DFT results

At the MACE-MPA-0 (machine-learned potential) level, Sn2GeSiS8 (Cmm2) shows a volume of the unit cell (24 atoms) of 521.2 Å³ and a volume per atom of 21.71 Å³.

According to PBE+SOC, Ag (Fm-3m) has a volume of the unit cell of 71.92 Å³, a number of atoms in the cell of 4 and a volume per atom of 17.98 Å³.

At the PBEsol level, rutile-type O₂Si shows a unit cell volume (6 atoms) of 47.17 Å³.

At the HSE06 level, Se₅SnZn₄ (Imm2, No. 44) shows a volume of the conventional unit cell of 511.4 Å³, a number of formula units Z of 2 and a volume per atom of 25.57 Å³.

According to r²SCAN, Ca₂N₃P (Cmce, No. 64) has a volume of the conventional unit cell (Z = 8) of 601.4 Å³ and a volume per atom of 12.53 Å³.

At the rigid-ion Morse (force field) level, GeO₄Ti (F4̄3m, No. 216) shows a volume of the conventional unit cell of 528.4 Å³ and a number of atoms in the cell of 24.

According to r²SCAN, CuSb (Pmma, No. 51) has a cell volume (8 atoms) of 169.4 Å³.

According to HSE06, Mn₃O₈P₂ (P2₁/c, No. 14) has a unit cell volume of 321.4 Å³ and a number of formula units Z of 2.

According to r²SCAN, Cu₃HRh (P3m1, No. 156) has a cell volume V of 204.8 Å³, a number of atoms in the cell of 20 and a volume per atom of 10.24 Å³.

According to MS2, Cs (Fm3̄m, No. 225) has a conventional cell volume of 483.3 Å³ and a number of atoms in the cell of 4.

At the TM level, NaScTe2 (P63/mmc) shows a unit cell volume of 230.0 Å³ and a number of atoms in the cell of 8.

At the r²SCAN level, Li2PtH2 (Immm) shows a unit cell volume (10 atoms) of 98.40 Å³.

At the PBEsol level, Al₂GaN₄Y (Cm, No. 8) shows a conventional cell volume (Z = 2) of 198.8 Å³ and a volume per atom of 12.43 Å³.

According to PBEsol, MgLa2FeSe6 (R-3) has a volume of the unit cell (hexagonal axes) of 674.3 Å³ and a number of formula units Z of 3.

According to HSE06, CPb₄Si₇ (P3m1, No. 156) has a unit-cell volume of 293.3 Å³ and a number of formula units Z of 1.

At the MACE-MPA-0 (machine-learned potential) level, Al₃P₂Sb (P3m1, No. 156) shows a volume of the unit cell (6 atoms) of 139.4 Å³.

According to PET-OMat-S (machine-learned potential), ordered Sr₀.₅Ca₀.₅CuSi (P4mm, No. 99) has a cell volume V of 124.2 Å³ and a number of atoms in the cell of 6.

According to r²SCAN, TaGe (P213) has a cell volume V (8 atoms) of 133.3 Å³ and a volume per atom of 16.67 Å³.

According to PBE, As₇Ga₃Sb₄ (R3m, No. 160) has a conventional cell volume (hexagonal axes) of 1269 Å³, a number of formula units Z of 3 and a volume per atom of 30.21 Å³.

At the HISS level, ORb₂S₂Zn₂ (C2/m, No. 12) shows a unit cell volume (14 atoms) of 307.5 Å³.

At the PBE+U level, Ni₃O₁₄P₂V₂ (P1̄, No. 2) shows a cell volume V of 252.4 Å³ and a number of atoms in the cell of 21.

According to PBEsol, HgS (P6₃/mmc, No. 194) has a unit cell volume of 83.81 Å³ and a number of atoms in the cell of 4.

According to r²SCAN, Au₅Li (P6̄2m, No. 189) has a unit-cell volume of 101.7 Å³ and a number of formula units Z of 1.

At the r2SCAN+rVV10 level, Li₂MgSbSe₄Tl (Cm, No. 8) shows a volume of the conventional unit cell (Z = 2) of 433.3 Å³ and a volume per atom of 24.07 Å³.

At the PET-OMat-S+D3(BJ) (machine-learned potential) level, MgSeTe₂Zn₂ (I4̄m2, No. 119) shows a conventional cell volume (12 atoms) of 333.0 Å³ and a volume per atom of 27.75 Å³.

At the r2SCAN0 level, Pt2B (P63/mmc) shows a volume of the conventional unit cell (Z = 2) of 75.30 Å³.

According to SCAN, stephanite (Ag₅S₄Sb) has a volume of the conventional unit cell (Z = 4) of 844.8 Å³.

According to LDA, AlInTe₂ (Pnma, No. 62) has a volume of the unit cell of 478.7 Å³ and a number of formula units Z of 4.

At the r²SCAN level, B₃Co₇Sm₂ (P6/mmm, No. 191) shows a unit cell volume of 282.0 Å³, a number of atoms in the cell of 24 and a volume per atom of 11.75 Å³.

At the r²SCAN level, BiFO (P4₂/m, No. 84) shows a unit cell volume (Z = 4) of 220.2 Å³ and a volume per atom of 18.35 Å³.

At the r2SCAN+U level, TlNi3O6 (C2/m) shows a unit cell volume of 235.2 Å³, a number of formula units Z of 2 and a volume per atom of 11.76 Å³.

At the r²SCAN level, hexagonal B₂Re (P6₃/mmc, No. 194) shows a volume of the conventional unit cell (Z = 2) of 54.68 Å³.